formula  symmetry  system  method  result
WO2  Fm-3m  In substituting for W, 1 in 8  SCAN+rVV10  electronic density of states near the Fermi level (within about 0.4 eV) 1.042 states/eV per atom
MnRhCu2  P4/mmm  -  DFT-r2SCAN  electric field gradient (EFG) Vzz at copper nuclei 4.19 ×10²¹ V/m²; ηQ(Cu) 0.08; magnitude of CQ(Cu) 22.3 MHz; highest pure quadrupole resonance frequency of copper 11.2 MHz